Simulation summary

RbZnP [P6̄m2, no. 187]
functional: DFT-PBEsol
softest optical mode frequency at q = 0 (negative if unstable): 79.17 cm⁻¹

Pd₅Sn [C2/m, no. 12], +3% biaxial strain in the (010) plane
functional: DFT-PBEsol
softest optical mode frequency at q = 0 (negative if unstable): 106.2 cm⁻¹

ZrNi₂Si₂ [I4/mmm, no. 139], at 10 GPa
functional: DFT-PBEsol
softest optical mode frequency at q = 0 (negative if unstable): 190.5 cm⁻¹

ZnO [R3m], +4.5% uniaxial strain along [0001], other dimensions held
functional: DFT-PBEsol
softest optical mode frequency at q = 0 (negative if unstable): 81.32 cm⁻¹

HfZrPtSe₆ [P3m1, no. 156], +2.25% shear strain between [11-20] and [1-100]
functional: r2SCAN+D3(BJ)
softest optical mode frequency at q = 0 (negative if unstable): 19.32 cm⁻¹

YIn2Ga2 [I4/mmm]
functional: DFT-r2SCAN
softest optical mode frequency at q = 0 (negative if unstable): -48.97 cm⁻¹

Li₂AlIrO₄ [P2/m, no. 10]
functional: DFT-PBEsol
softest optical mode frequency at q = 0 (negative if unstable): 139.4 cm⁻¹
mean high-frequency relative permittivity: 4.540
polarization-averaged long-wavelength refractive index: 2.131

NaTlSe₂ [P6̄m2, no. 187]
functional: DFT-PBEsol
softest optical mode frequency at q = 0 (negative if unstable): 60.07 cm⁻¹